First-principles data

ZrTiV4Si12 (P2) / vdW-DF-cx / conventional cell volume 244.2 Å³ / number of atoms in the cell 18
Zn$_4$SeS$_3$F$_4$ (P1, No. 1) / DFT-r2SCAN / conventional cell volume (12 atoms) 240.8 Å³ / volume per atom 20.07 Å³
PtRhCuAl$_3$ (I4/mmm, No. 139) / DFT-HSE06 / conventional cell volume 326.5 Å³ / number of formula units Z 4
ScZn$_2$Sb (I4/mmm, No. 139) / DFT-r2SCAN / conventional cell volume 154.7 Å³ / number of atoms in the cell 8
Ba$_2$PtHgN (P4/mmm, No. 123) / DFT-HSE06 / conventional cell volume (Z = 1) 133.0 Å³
Ba$_2$TiSnS$_6$ (Fm-3m, No. 225) / DFT (LDA) / conventional cell volume (Z = 4) 904.7 Å³ / volume per atom 22.62 Å³
WOBr3 (P42nm) / DFT-r2SCAN / conventional cell volume (20 atoms) 542.6 Å³
Ta$_3$Ni$_2$Ga (C2/m, No. 12) / DFT-r2SCAN / conventional cell volume 1742 Å³ / number of atoms in the cell 120
C15 GdFe$_2$ / DFT-r2SCAN / conventional cell volume 402.5 Å³ / number of formula units Z 8
Mg$_2$SnS$_4$ (I-42m, No. 121) / DFT-r2SCAN / conventional cell volume (14 atoms) 357.7 Å³ / volume per atom 25.55 Å³
BaNiF$_6$ (R-3m, No. 166) / DFT (LDA) / conventional cell volume (hexagonal axes, Z = 3) 300.6 Å³
Eu3FeO6 (Cmc21) / r²SCAN+U / conventional cell volume (40 atoms) 565.6 Å³ / volume per atom 14.14 Å³
Eu$_2$RhIn$_6$Pb$_2$ (P4/mmm, No. 123) / PBE+U / conventional cell volume (11 atoms) 294.0 Å³ / volume per atom 26.73 Å³
TiTaRe$_2$ (Pmmm, No. 47) / DFT (LDA) / conventional cell volume (4 atoms) 59.88 Å³ / volume per atom 14.97 Å³
Pt2RhAl (P4/mmm) / HISS / conventional cell volume (4 atoms) 56.26 Å³
PtPdCoNi (Imma) / EAM (force field) / conventional cell volume 205.7 Å³ / number of formula units Z 4
Ti$_5$CoSi$_2$ (P-4m2, No. 115) / optB86b-vdW / conventional cell volume 113.9 Å³ / number of formula units Z 1 / volume per atom 14.24 Å³
Zr$_6$CO$_2$ (P-31m, No. 162) / HISS / conventional cell volume (Z = 1) 144.4 Å³
CrPt$_7$ (P-1, No. 2) / DFT-PBEsol / conventional cell volume 117.3 Å³ / number of atoms in the cell 8 / volume per atom 14.67 Å³
CaAg$_2$Cu$_4$ (I4/mmm, No. 139) / DFT-PBEsol / conventional cell volume 219.4 Å³ / number of atoms in the cell 14
SrSiN$_2$ (P2$_1$/c, No. 14) / DFT-r2SCAN / conventional cell volume 220.3 Å³ / number of atoms in the cell 16
CaY$_6$Li (P-6m2, No. 187) / DFT-PBEsol / conventional cell volume (8 atoms) 246.0 Å³
Pb$_2$ZrTiO$_6$ (I4mm, No. 107) / DFT-PBEsol / conventional cell volume 266.6 Å³ / number of atoms in the cell 20
TaMo$_3$ (Pmma, No. 51) / EAM (force field) / conventional cell volume 128.7 Å³ / number of formula units Z 2 / volume per atom 16.09 Å³
Mo2Cr (P-3m1) / SOGGA / conventional cell volume (3 atoms) 41.92 Å³
AgFeSe$_2$ (Pmc2$_1$, No. 26) / r²SCAN+rVV10 / conventional cell volume 188.6 Å³ / number of formula units Z 2
SnPbScI$_7$ (Cm, No. 8) / DFT-r2SCAN / conventional cell volume 816.3 Å³ / number of atoms in the cell 20
1T-PtSe$_2$ (P-3m1, No. 164) / r²SCAN+rVV10 (remark: doubtful: it relaxed to a cell whose proportions differ from the given one's by over 8%) / conventional cell volume 63.88 Å³ / number of formula units Z 1
Ge$_3$Si (P2$_1$/m, No. 11) / CHGNet 0.3.0 (machine-learned potential) / conventional cell volume 182.8 Å³ / number of formula units Z 2 / volume per atom 22.84 Å³
Ge$_2$ScGaTe$_5$ (P3m1, No. 156) / DFT (LDA) / conventional cell volume 238.9 Å³ / number of formula units Z 1 / volume per atom 26.54 Å³
AlB2-type YSi$_2$ / DFT-PBEsol / conventional cell volume 55.78 Å³ / number of formula units Z 1 / volume per atom 18.59 Å³
Ti$_4$MnSe$_8$ (F-43m, No. 216) / DFT-r2SCAN / conventional cell volume (52 atoms) 1182 Å³